Computed values

r2SCAN + SOC run on Si2BP [I-42d] (remark: The undoped crystal's own electrons and holes change the coefficient by 10 μV/K or more up to 10¹⁸ per cm³ at 600 K and up to 10¹⁹ at 900 K, and the second set's often at heavier doping and lower temperature too. Those values hang on the gap, and on giving electrons and holes the same relaxation time. r2SCAN usually makes a gap too narrow. HSE06 gives these bands a gap of 0.93 eV) finished: electrical conductivity per relaxation time σ/τ of the undoped material at 300 K = 6.8e-05 ×10¹⁸ per Ω m s, electrical conductivity per relaxation time σ/τ of the undoped material at 600 K = 0.042 ×10¹⁸ per Ω m s, electrical conductivity per relaxation time σ/τ of the undoped material at 900 K = 0.48 ×10¹⁸ per Ω m s
r2SCAN + SOC run on In3AsSe3 [Pmn2_1] (remark: The undoped crystal's own electrons and holes change the coefficient by 10 μV/K or more up to 10¹⁸ per cm³ at 600 K and up to 10¹⁹ at 900 K, and the second set's often at heavier doping and lower temperature too. Those values, of which some even have their sign reversed, hang on the gap, and on giving electrons and holes the same relaxation time. r2SCAN usually makes a gap too narrow. HSE06 gives these bands a gap of 1.01 eV) finished: undoped electrical conductivity over relaxation time along the a axis at 300 K = 6.1e-05 ×10¹⁸ per Ω m s, undoped electrical conductivity over relaxation time along the a axis at 600 K = 0.032 ×10¹⁸ per Ω m s, undoped electrical conductivity over relaxation time along the a axis at 900 K = 0.31 ×10¹⁸ per Ω m s, conductivity-to-relaxation-time ratio (undoped, b direction, 300 K) = 3.8e-05 ×10¹⁸ per Ω m s, conductivity-to-relaxation-time ratio (undoped, b direction, 600 K) = 0.020 ×10¹⁸ per Ω m s, conductivity-to-relaxation-time ratio (undoped, b direction, 900 K) = 0.20 ×10¹⁸ per Ω m s
r2SCAN + SOC run on Ba2Mg2P3 [C2/m] (remark: The undoped crystal's own electrons and holes change the coefficient by 10 μV/K or more up to 10¹⁸ per cm³ at 600 K and up to 10¹⁹ at 900 K, and the second set's often at heavier doping and lower temperature too. Those values, of which some even have their sign reversed, hang on the gap, and on giving electrons and holes the same relaxation time. r2SCAN usually makes a gap too narrow. HSE06 gives these bands a gap of 0.94 eV) finished: electrical conductivity per relaxation time σ/τ of the undoped material at 300 K = 3.5e-05 ×10¹⁸ per Ω m s, electrical conductivity per relaxation time σ/τ of the undoped material at 600 K = 0.026 ×10¹⁸ per Ω m s, electrical conductivity per relaxation time σ/τ of the undoped material at 900 K = 0.27 ×10¹⁸ per Ω m s
r2SCAN + SOC run on AgZnInSe3 [Cm] (remark: The undoped crystal's own electrons and holes change the coefficient by 10 μV/K or more up to 10¹⁹ per cm³ at 600 K and up to 10¹⁹ at 900 K, and the second set's often at heavier doping and lower temperature too. Those values, of which some even have their sign reversed, hang on the gap, and on giving electrons and holes the same relaxation time. r2SCAN usually makes a gap too narrow. HSE06 gives these bands a gap of 0.93 eV) finished: undoped electrical conductivity over relaxation time along the third principal axis at 300 K = 0.00079 ×10¹⁸ per Ω m s, undoped electrical conductivity over relaxation time along the third principal axis at 600 K = 0.092 ×10¹⁸ per Ω m s, undoped electrical conductivity over relaxation time along the third principal axis at 900 K = 0.51 ×10¹⁸ per Ω m s
HSE06 + SOC run on CaZnGe [P-6m2] finished: undoped electrical conductivity over relaxation time along the a axis at 300 K = 110 ×10¹⁸ per Ω m s, undoped electrical conductivity over relaxation time along the a axis at 600 K = 110 ×10¹⁸ per Ω m s, undoped electrical conductivity over relaxation time along the a axis at 900 K = 110 ×10¹⁸ per Ω m s, ratio of c-axis electrical conductivity to relaxation time at 300 K without doping = 28 ×10¹⁸ per Ω m s, ratio of c-axis electrical conductivity to relaxation time at 600 K without doping = 27 ×10¹⁸ per Ω m s, ratio of c-axis electrical conductivity to relaxation time at 900 K without doping = 26 ×10¹⁸ per Ω m s
HSE06 + SOC run on CdGaSbTe [R3m] finished: undoped electrical conductivity over relaxation time along the a axis at 300 K = 0.00025 ×10¹⁸ per Ω m s, undoped electrical conductivity over relaxation time along the a axis at 600 K = 0.042 ×10¹⁸ per Ω m s, undoped electrical conductivity over relaxation time along the a axis at 900 K = 0.31 ×10¹⁸ per Ω m s, ratio of c-axis electrical conductivity to relaxation time at 300 K without doping = 0.00011 ×10¹⁸ per Ω m s, ratio of c-axis electrical conductivity to relaxation time at 600 K without doping = 0.018 ×10¹⁸ per Ω m s, ratio of c-axis electrical conductivity to relaxation time at 900 K without doping = 0.12 ×10¹⁸ per Ω m s
r2SCAN + SOC run on HgBeTe2 [Cm] (remark: The undoped crystal's own electrons and holes change the coefficient by 10 μV/K or more up to 10¹⁸ per cm³ at 900 K, and the second set's often at heavier doping and lower temperature too. Those values hang on the gap, and on giving electrons and holes the same relaxation time. r2SCAN usually makes a gap too narrow. HSE06 gives these bands a gap of 1.37 eV) finished: electrical conductivity per relaxation time σ/τ of the undoped material at 600 K = 0.00031 ×10¹⁸ per Ω m s, electrical conductivity per relaxation time σ/τ of the undoped material at 900 K = 0.016 ×10¹⁸ per Ω m s
r2SCAN + SOC run on Zn2In2S5 [P6_3mc] (remark: The undoped crystal's own electrons and holes change the coefficient by 10 μV/K or more up to 10¹⁹ per cm³ at 600 K and up to 10¹⁹ at 900 K, and the second set's often at heavier doping and lower temperature too. Those values, of which some even have their sign reversed, hang on the gap, and on giving electrons and holes the same relaxation time. r2SCAN usually makes a gap too narrow. HSE06 gives these bands a gap of 0.85 eV) finished: undoped electrical conductivity over relaxation time along the a axis at 300 K = 0.0013 ×10¹⁸ per Ω m s, undoped electrical conductivity over relaxation time along the a axis at 600 K = 0.12 ×10¹⁸ per Ω m s, undoped electrical conductivity over relaxation time along the a axis at 900 K = 0.66 ×10¹⁸ per Ω m s
HSE06 + SOC run on β-MoGe2 [I4/mmm] finished: electrical conductivity per relaxation time σ/τ of the undoped material at 300 K = 76 ×10¹⁸ per Ω m s, electrical conductivity per relaxation time σ/τ of the undoped material at 600 K = 78 ×10¹⁸ per Ω m s, electrical conductivity per relaxation time σ/τ of the undoped material at 900 K = 83 ×10¹⁸ per Ω m s
r2SCAN + SOC run on AgCdInSe3 [Cm] (remark: The undoped crystal's own electrons and holes change the coefficient by 10 μV/K or more up to 10¹⁸ per cm³ at 300 K, up to 10¹⁹ at 600 K and up to 10²⁰ at 900 K, and the second set's often at heavier doping and lower temperature too. Those values, of which some even have their sign reversed, hang on the gap, and on giving electrons and holes the same relaxation time. r2SCAN usually makes a gap too narrow. HSE06 gives these bands a gap of 0.71 eV) finished: electrical conductivity per relaxation time σ/τ of the undoped material in its most conductive direction at 300 K = 0.059 ×10¹⁸ per Ω m s, electrical conductivity per relaxation time σ/τ of the undoped material in its most conductive direction at 600 K = 0.82 ×10¹⁸ per Ω m s, electrical conductivity per relaxation time σ/τ of the undoped material in its most conductive direction at 900 K = 2.2 ×10¹⁸ per Ω m s, σ2/τ (undoped, 300 K) = 0.033 ×10¹⁸ per Ω m s, σ2/τ (undoped, 600 K) = 0.50 ×10¹⁸ per Ω m s, σ2/τ (undoped, 900 K) = 1.4 ×10¹⁸ per Ω m s
r2SCAN + SOC run on C11H9CuIN3O [P-1] (remark: The undoped crystal's own electrons and holes change the coefficient by 10 μV/K or more up to 10¹⁹ per cm³ at 900 K, and the second set's often at heavier doping and lower temperature too. Those values, of which some even have their sign reversed, hang on the gap, and on giving electrons and holes the same relaxation time. r2SCAN usually makes a gap too narrow. HSE06 gives these bands a gap of 2.62 eV; The holes are so heavy that they may hop rather than move in bands, which the calculation assumes) finished: electrical conductivity per relaxation time σ/τ of the undoped material at 900 K = 0.0011 ×10¹⁸ per Ω m s
r2SCAN + SOC run on BiTeCl [P63mc] (remark: The undoped crystal's own electrons and holes change the coefficient by 10 μV/K or more up to 10¹⁸ per cm³ at 600 K and up to 10¹⁹ at 900 K, and the second set's often at heavier doping and lower temperature too. Those values, of which some even have their sign reversed, hang on the gap, and on giving electrons and holes the same relaxation time. r2SCAN usually makes a gap too narrow. HSE06 gives these bands a gap of 0.78 eV) finished: undoped electrical conductivity over relaxation time along the a axis at 300 K = 1.2e-05 ×10¹⁸ per Ω m s, undoped electrical conductivity over relaxation time along the a axis at 600 K = 0.011 ×10¹⁸ per Ω m s, undoped electrical conductivity over relaxation time along the a axis at 900 K = 0.14 ×10¹⁸ per Ω m s, ratio of c-axis electrical conductivity to relaxation time at 300 K without doping = 4.4e-06 ×10¹⁸ per Ω m s, ratio of c-axis electrical conductivity to relaxation time at 600 K without doping = 0.0034 ×10¹⁸ per Ω m s, ratio of c-axis electrical conductivity to relaxation time at 900 K without doping = 0.037 ×10¹⁸ per Ω m s
HSE06 + SOC run on AgZn2GaSe4 [Pm] finished: electrical conductivity per relaxation time σ/τ of the undoped material in its most conductive direction at 300 K = 4.8e-05 ×10¹⁸ per Ω m s, electrical conductivity per relaxation time σ/τ of the undoped material in its most conductive direction at 600 K = 0.025 ×10¹⁸ per Ω m s, electrical conductivity per relaxation time σ/τ of the undoped material in its most conductive direction at 900 K = 0.25 ×10¹⁸ per Ω m s, σ2/τ (undoped, 300 K) = 3.1e-05 ×10¹⁸ per Ω m s, σ2/τ (undoped, 600 K) = 0.017 ×10¹⁸ per Ω m s, σ2/τ (undoped, 900 K) = 0.18 ×10¹⁸ per Ω m s
r2SCAN+U + SOC run on Ni2Sc2O7 [Fd-3m] (remark: The undoped crystal's own electrons and holes change the coefficient by 10 μV/K or more up to 10¹⁹ per cm³ at 900 K, and the second set's often at heavier doping and lower temperature too. Those values hang on the gap, and on giving electrons and holes the same relaxation time. HSE06 gives these bands a gap of 1.99 eV) finished: electrical conductivity per relaxation time σ/τ of the undoped material at 600 K = 0.00088 ×10¹⁸ per Ω m s, electrical conductivity per relaxation time σ/τ of the undoped material at 900 K = 0.038 ×10¹⁸ per Ω m s
r2SCAN + SOC run on BaSr5Te6 [C2/m] finished: electrical conductivity per relaxation time σ/τ of the undoped material in its most conductive direction at 900 K = 0.00011 ×10¹⁸ per Ω m s, σ2/τ (undoped, 900 K) = 0.00011 ×10¹⁸ per Ω m s, undoped electrical conductivity over relaxation time along the third principal axis at 900 K = 0.00011 ×10¹⁸ per Ω m s
r2SCAN + SOC run on Ca2CuZn2P3 [P6_3/mmc] (remark: The undoped crystal's own electrons and holes change the coefficient by 10 μV/K or more up to 10¹⁹ per cm³ at 600 K and up to 10¹⁹ at 900 K, and the second set's often at heavier doping and lower temperature too. Those values hang on the gap, and on giving electrons and holes the same relaxation time. r2SCAN usually makes a gap too narrow. HSE06 gives these bands a gap of 0.88 eV) finished: undoped electrical conductivity over relaxation time along the a axis at 300 K = 0.0011 ×10¹⁸ per Ω m s, undoped electrical conductivity over relaxation time along the a axis at 600 K = 0.22 ×10¹⁸ per Ω m s, undoped electrical conductivity over relaxation time along the a axis at 900 K = 1.7 ×10¹⁸ per Ω m s
r2SCAN + SOC run on Ga2TeSe4 [I4/m] finished: undoped electrical conductivity over relaxation time along the a axis at 900 K = 0.00029 ×10¹⁸ per Ω m s, ratio of c-axis electrical conductivity to relaxation time at 900 K without doping = 0.00021 ×10¹⁸ per Ω m s
HSE06 + SOC run on rhombohedral AgBiSe2 [R-3m] finished: electrical conductivity per relaxation time σ/τ of the undoped material at 300 K = 0.0017 ×10¹⁸ per Ω m s, electrical conductivity per relaxation time σ/τ of the undoped material at 600 K = 0.23 ×10¹⁸ per Ω m s, electrical conductivity per relaxation time σ/τ of the undoped material at 900 K = 1.6 ×10¹⁸ per Ω m s
HSE06 + SOC run on PdS2 [C2/m] finished: electrical conductivity per relaxation time σ/τ of the undoped material in its most conductive direction at 600 K = 0.0051 ×10¹⁸ per Ω m s, electrical conductivity per relaxation time σ/τ of the undoped material in its most conductive direction at 900 K = 0.13 ×10¹⁸ per Ω m s, σ2/τ (undoped, 600 K) = 0.0034 ×10¹⁸ per Ω m s, σ2/τ (undoped, 900 K) = 0.095 ×10¹⁸ per Ω m s, undoped electrical conductivity over relaxation time along the third principal axis at 600 K = 0.0016 ×10¹⁸ per Ω m s, undoped electrical conductivity over relaxation time along the third principal axis at 900 K = 0.044 ×10¹⁸ per Ω m s
r2SCAN + SOC run on LaTiGe3 [P6_3/mmc] (remark: The undoped crystal's own electrons and holes change the coefficient by 10 μV/K or more up to 10²¹ per cm³ at 300 K, up to 10²¹ at 600 K and up to 10²¹ at 900 K, and the second set's often at heavier doping and lower temperature too. Those values, of which some even have their sign reversed, hang on the overlap, and on giving electrons and holes the same relaxation time. HSE06 gives these bands no gap) finished: undoped electrical conductivity over relaxation time along the a axis at 300 K = 140 ×10¹⁸ per Ω m s, undoped electrical conductivity over relaxation time along the a axis at 600 K = 150 ×10¹⁸ per Ω m s, undoped electrical conductivity over relaxation time along the a axis at 900 K = 150 ×10¹⁸ per Ω m s, ratio of c-axis electrical conductivity to relaxation time at 300 K without doping = 150 ×10¹⁸ per Ω m s, ratio of c-axis electrical conductivity to relaxation time at 600 K without doping = 160 ×10¹⁸ per Ω m s, ratio of c-axis electrical conductivity to relaxation time at 900 K without doping = 160 ×10¹⁸ per Ω m s
HSE06 + SOC run on BiScTe3 [R3m] finished: undoped electrical conductivity over relaxation time along the a axis at 600 K = 2.1 ×10¹⁸ per Ω m s, undoped electrical conductivity over relaxation time along the a axis at 900 K = 3.8 ×10¹⁸ per Ω m s, ratio of c-axis electrical conductivity to relaxation time at 300 K without doping = 0.23 ×10¹⁸ per Ω m s, ratio of c-axis electrical conductivity to relaxation time at 600 K without doping = 0.62 ×10¹⁸ per Ω m s, ratio of c-axis electrical conductivity to relaxation time at 900 K without doping = 1.1 ×10¹⁸ per Ω m s
r2SCAN + SOC run on RbZn4P3 [P4/mmm] (remark: The undoped crystal's own electrons and holes change the coefficient by 10 μV/K or more up to 10¹⁹ per cm³ at 600 K and up to 10²⁰ at 900 K, and the second set's often at heavier doping and lower temperature too. Those values, of which some even have their sign reversed, hang on the gap, and on giving electrons and holes the same relaxation time. r2SCAN usually makes a gap too narrow. HSE06 gives these bands a gap of 0.96 eV) finished: electrical conductivity per relaxation time σ/τ of the undoped material at 300 K = 0.00054 ×10¹⁸ per Ω m s, electrical conductivity per relaxation time σ/τ of the undoped material at 600 K = 0.13 ×10¹⁸ per Ω m s, electrical conductivity per relaxation time σ/τ of the undoped material at 900 K = 0.92 ×10¹⁸ per Ω m s
r2SCAN + SOC run on ScAsS3 [Pnma] (remark: The undoped crystal's own electrons and holes change the coefficient by 10 μV/K or more up to 10¹⁸ per cm³ at 900 K, and the second set's often at heavier doping and lower temperature too. Those values hang on the gap, and on giving electrons and holes the same relaxation time. r2SCAN usually makes a gap too narrow. HSE06 gives these bands a gap of 1.58 eV) finished: undoped electrical conductivity over relaxation time along the a axis at 600 K = 0.00014 ×10¹⁸ per Ω m s, undoped electrical conductivity over relaxation time along the a axis at 900 K = 0.0050 ×10¹⁸ per Ω m s, conductivity-to-relaxation-time ratio (undoped, b direction, 600 K) = 0.0015 ×10¹⁸ per Ω m s, conductivity-to-relaxation-time ratio (undoped, b direction, 900 K) = 0.075 ×10¹⁸ per Ω m s, ratio of c-axis electrical conductivity to relaxation time at 600 K without doping = 9.7e-05 ×10¹⁸ per Ω m s, ratio of c-axis electrical conductivity to relaxation time at 900 K without doping = 0.0033 ×10¹⁸ per Ω m s
HSE06 + SOC run on HfGeTe4 [Cmc21] finished: ratio of c-axis electrical conductivity to relaxation time at 300 K without doping = 7.2e-06 ×10¹⁸ per Ω m s, ratio of c-axis electrical conductivity to relaxation time at 600 K without doping = 0.0094 ×10¹⁸ per Ω m s, ratio of c-axis electrical conductivity to relaxation time at 900 K without doping = 0.13 ×10¹⁸ per Ω m s
HSE06 + SOC run on TaPtS5 [Cmcm] finished: ratio of c-axis electrical conductivity to relaxation time at 300 K without doping = 87 ×10¹⁸ per Ω m s, ratio of c-axis electrical conductivity to relaxation time at 600 K without doping = 94 ×10¹⁸ per Ω m s, ratio of c-axis electrical conductivity to relaxation time at 900 K without doping = 98 ×10¹⁸ per Ω m s
r2SCAN + SOC run on Zr3Pd4As4 [Pm] (remark: The undoped crystal's own electrons and holes change the coefficient by 10 μV/K or more up to 10²⁰ per cm³ at 300 K, up to 10²¹ at 600 K and up to 10²¹ at 900 K, and the second set's often at heavier doping and lower temperature too. Those values, of which some even have their sign reversed, hang on the overlap, and on giving electrons and holes the same relaxation time. r2SCAN can close a real gap. HSE06 gives these bands no gap) finished: electrical conductivity per relaxation time σ/τ of the undoped material at 300 K = 22 ×10¹⁸ per Ω m s, electrical conductivity per relaxation time σ/τ of the undoped material at 600 K = 24 ×10¹⁸ per Ω m s, electrical conductivity per relaxation time σ/τ of the undoped material at 900 K = 26 ×10¹⁸ per Ω m s
r2SCAN + SOC run on CuPSe4 [C2/c] (remark: The undoped crystal's own electrons and holes change the coefficient by 10 μV/K or more up to 10¹⁸ per cm³ at 600 K and up to 10²⁰ at 900 K, and the second set's often at heavier doping and lower temperature too. Those values, of which some even have their sign reversed, hang on the gap, and on giving electrons and holes the same relaxation time. r2SCAN usually makes a gap too narrow. HSE06 gives these bands a gap of 1.24 eV) finished: electrical conductivity per relaxation time σ/τ of the undoped material in its most conductive direction at 600 K = 0.020 ×10¹⁸ per Ω m s, electrical conductivity per relaxation time σ/τ of the undoped material in its most conductive direction at 900 K = 0.36 ×10¹⁸ per Ω m s, σ2/τ (undoped, 600 K) = 0.013 ×10¹⁸ per Ω m s, σ2/τ (undoped, 900 K) = 0.20 ×10¹⁸ per Ω m s, undoped electrical conductivity over relaxation time along the third principal axis at 600 K = 0.0089 ×10¹⁸ per Ω m s, undoped electrical conductivity over relaxation time along the third principal axis at 900 K = 0.14 ×10¹⁸ per Ω m s
r2SCAN + SOC run on AgZn3InS5 [P1] finished: electrical conductivity per relaxation time σ/τ of the undoped material in its most conductive direction at 900 K = 0.00014 ×10¹⁸ per Ω m s, σ2/τ (undoped, 900 K) = 0.00013 ×10¹⁸ per Ω m s, undoped electrical conductivity over relaxation time along the third principal axis at 900 K = 0.00012 ×10¹⁸ per Ω m s
HSE06 + SOC run on AuInGeS3 [Cmcm] finished: undoped electrical conductivity over relaxation time along the a axis at 600 K = 3.6e-05 ×10¹⁸ per Ω m s, undoped electrical conductivity over relaxation time along the a axis at 900 K = 0.0038 ×10¹⁸ per Ω m s
r2SCAN + SOC run on CdInPS [R3m] finished: electrical conductivity per relaxation time σ/τ of the undoped material at 600 K = 4.7e-05 ×10¹⁸ per Ω m s, electrical conductivity per relaxation time σ/τ of the undoped material at 900 K = 0.0038 ×10¹⁸ per Ω m s
HSE06 + SOC run on Ba2InAsS5 [Cmc2_1] finished: undoped electrical conductivity over relaxation time along the a axis at 900 K = 0.00015 ×10¹⁸ per Ω m s, conductivity-to-relaxation-time ratio (undoped, b direction, 900 K) = 4.1e-06 ×10¹⁸ per Ω m s, ratio of c-axis electrical conductivity to relaxation time at 900 K without doping = 3.5e-05 ×10¹⁸ per Ω m s
HSE06 + SOC run on CaAgBi [P6_3mc] finished: electrical conductivity per relaxation time σ/τ of the undoped material at 300 K = 11 ×10¹⁸ per Ω m s, electrical conductivity per relaxation time σ/τ of the undoped material at 600 K = 13 ×10¹⁸ per Ω m s, electrical conductivity per relaxation time σ/τ of the undoped material at 900 K = 17 ×10¹⁸ per Ω m s